Calculated properties

compound; symmetry; theory; result
Al1 O6 Sc3; R-3; r2SCAN+rVV10; "unit cell volume (hexagonal axes) 655.2 Å³; number of atoms in the cell 60; volume per atom 10.92 Å³"
Be1 Co2 Si1; P4/mmm; vdW-DF2; "volume of the unit cell 40.33 Å³; number of formula units Z 1"
Ac1 Lu1 S3; Cmcm; PET-MAD-S 1.6 (machine-learned potential); "cell volume 498.0 Å³; number of atoms in the cell 20"
Pb3ZnS3Se; Pm; PET-MAD-S 1.6+D3(BJ) (machine-learned potential); "unit cell volume 242.5 Å³; number of formula units Z 1"
C1 O1 Sc1 Y1; C2/m; SevenNet-0 (machine-learned potential); unit cell volume (16 atoms) 249.7 Å³
Bi3 Cu1 O6; P2/m; hybrid DFT (HSE06); "cell volume 146.4 Å³; number of formula units Z 1"
double perovskite Cs2AgAsCl6; -; DFT (r2SCAN); "unit-cell volume (Z = 4) 1137 Å³; volume per atom 28.42 Å³"
AgCuSb2; Amm2; r2SCAN+SOC; volume of the conventional unit cell (8 atoms) 188.8 Å³
As2 Ga1 In2 P1; I-4m2; PET-OMat-S (machine-learned potential); "unit cell volume 319.3 Å³; number of atoms in the cell 12"
Ba1 In1 Pd1 Zn1; R3m; hybrid DFT (HSE06); "conventional cell volume (hexagonal axes) 328.6 Å³; number of formula units Z 3"
Al2 Nb1 O8 V1; Pmma; DFT-PBEsol; unit cell volume (24 atoms) 277.6 Å³
Au1 F6 Y1; C2/m; r2SCAN+rVV10; "volume of the unit cell 433.3 Å³; number of atoms in the cell 32"
Al3 Fe4 Ga1 Ge4; I4mm; DFT-PBEsol; "cell volume V 335.5 Å³; number of formula units Z 2; volume per atom 13.98 Å³"
C4H10NO5P; P-1; r2SCAN+rVV10; "volume of the conventional unit cell 362.5 Å³; number of formula units Z 2"
Bi1 Ga1 Pb1 Te4; I-4m2; PET-MAD-S 1.6 (machine-learned potential); conventional cell volume (Z = 2) 485.6 Å³
Sm1 Tl1 Zn1; P6_3/mmc; DFT (r2SCAN); "cell volume V 143.2 Å³; number of formula units Z 2; volume per atom 23.87 Å³"
Al1 Ga1 Ir1 Ni1; P4mm; DFT (r2SCAN); "cell volume V (4 atoms) 51.04 Å³; volume per atom 12.76 Å³"
Hf1 Si4 Ti3; Pmmm; DFT (r2SCAN); "volume of the conventional unit cell 121.3 Å³; number of atoms in the cell 8"
Nb1 W7; P4/mmm; r2SCAN+SOC; unit-cell volume (8 atoms) 129.0 Å³
Fe3 S8 Ta3; R-3m; DFT-PBE; "unit-cell volume (hexagonal axes, Z = 3) 748.8 Å³; volume per atom 17.83 Å³"
Br4 H2 S1; C2; rev-vdW-DF2; unit cell volume (Z = 2) 398.3 Å³
pyrargyrite Ag3SbS3; -; DFT-PBE; "volume of the unit cell (hexagonal axes) 997.8 Å³; number of atoms in the cell 42"
Co3 Pt1 Si4; R3; SevenNet-l3i5 (machine-learned potential); unit-cell volume (hexagonal axes, Z = 3) 283.2 Å³
Mg1 Zr2; R-3m; DFT (r2SCAN); "cell volume (hexagonal axes) 211.4 Å³; number of formula units Z 3"